Computed values

CaSn₂ [R-3m] by r²SCAN -> magnetic moment per atom 0.00 Bohr magnetons per atom
ZrBrCl [P-3m1] by r2SCAN+rVV10 -> magnetic moment per atom 0.00 Bohr magnetons per atom
Sr₂CuUO₆ [P4/mmm] by r2SCAN+U -> magnetic moment per atom 0.00 Bohr magnetons per atom
Na₂Li₃Mn₃O₈ [P-4] by r2SCAN+U (remark: the magnetic order is undecided) -> magnetic moment per atom 0.12 Bohr magnetons per atom
FeVWO₇ [R3] by r2SCAN+U -> magnetic moment per atom 0.00 Bohr magnetons per atom
Nd₃(OH)₉·4H₂O [Pm] by r2SCAN+rVV10 (remark: 4f moments left out) -> magnetic moment per atom 0.00 Bohr magnetons per atom
Pt₄PbSb₃ [Imm2] by r²SCAN -> magnetic moment per atom 0.00 Bohr magnetons per atom
K₃WN₃ [Cmcm] by r²SCAN -> magnetic moment per atom 0.00 Bohr magnetons per atom
Np₂Ni₁₃Rh₈B₆ [Fm-3m] by r²SCAN (remark: the magnetic order is undecided) -> magnetic moment per atom 0.03 Bohr magnetons per atom
ZrI [P-3m1] by rev-vdW-DF2 -> magnetic moment per atom 0.00 Bohr magnetons per atom
K₃As₇ [R-3] by r2SCAN+rVV10 -> magnetic moment per atom 0.00 Bohr magnetons per atom
KSbO₃ [Pm-3m] by r2SCAN+rVV10 -> magnetic moment per atom 0.00 Bohr magnetons per atom
SrS₃ [P-42₁m] by r²SCAN -> magnetic moment per atom 0.00 Bohr magnetons per atom
SrPtAl₄Si₂ [P4/mmm] by GGA-PBEsol -> magnetic moment per atom 0.00 Bohr magnetons per atom
Ca₂ZrO₄ [Pbam] by r²SCAN -> magnetic moment per atom 0.00 Bohr magnetons per atom
LaTe5 [P4/nmm] by r2SCAN+rVV10 -> magnetic moment per atom 0.00 Bohr magnetons per atom
LuMn5Bi6 [P-3m1] by r²SCAN (remark: the magnetic order is undecided) -> magnetic moment per atom 1.76 Bohr magnetons per atom
Rh3PbGe2 [P21/c] by GGA-PBEsol -> magnetic moment per atom 0.00 Bohr magnetons per atom
Na2CdSiO4 [Pmn21] by r²SCAN -> magnetic moment per atom 0.00 Bohr magnetons per atom
NaLi₂Br₃ [Cmc2₁] by GGA-PBEsol -> magnetic moment per atom 0.00 Bohr magnetons per atom
MnCr₂SbTe₂ [P-3m1] by r²SCAN -> magnetic moment per atom 2.00 Bohr magnetons per atom
CsKHfCl₆ [F-43m] by r²SCAN -> magnetic moment per atom 0.00 Bohr magnetons per atom
HoAuPb [F-43m] by vdW-DF3-opt2 (remark: 4f moments left out) -> magnetic moment per atom 0.00 Bohr magnetons per atom
Ti₂Hg₂C [P-3m1] by GGA-PBEsol -> magnetic moment per atom 0.00 Bohr magnetons per atom